First-principles data

r2SCAN predicts that EuNi5In (space group R-3m) has a magnetisation of 0.61 T and a spin polarisation at Fermi level of 50 %.
r²SCAN+U predicts that iron orthotitanate (space group P21) has a field gradient Vzz (Ti) of 3.11 ×10²¹ V/m², a field gradient's asymmetry (Ti) of 0.55, a quadrupole coupling size (Ti) of 18.5 MHz and a highest NQR line (Ti) of 3.85 MHz.
r²SCAN with HSE06 band edges predicts that a Zn-on-Cu substitution (Zn_{Cu}) in delafossite CuRhO2 (remark: further charges may be stable) has a transition level above valence band (+1/0) of 2.08 eV and a transition level below conduction band (+1/0) of 0.17 eV.
SevenNet-0 (machine-learned potential) gives Zr2CuZn (space group P4/mmm) (on the lattice of Zr2AuZn) a lowest optical phonon at the zone centre (negative if imaginary) of 60.82 cm⁻¹.